Compound, Space group, Functional, Remark, Result
tin (100) on a zirconium silicate (100) (zircon structure) substrate, -, r²SCAN+rVV10, this method failed a lab check: a work of adhesion's change between two substrates, work of separation 0.64 J/m²; work of adhesion (at most twice the metal's surface energy) 0.64 J/m²; contact angle 86 degrees
CrNi5Rh6, Cmmm, DFT-r2SCAN, -, states at the Fermi level 0.96 per eV per atom
SrZn2As2, P-3m1, DD-RSH-CAM with spin-orbit coupling, -, computed excess of the least direct gap over the band gap by DD-RSH-CAM 0.05 eV
LiBiW2O8, P2/c, r²SCAN shifted to the HSE06 gap + spin-orbit coupling, -, refractive index at 589 nm (at 4° from a) 2.32; refractive index at 589 nm (along b) 2.34; refractive index at 589 nm (nearly perpendicular to the ab plane) 2.51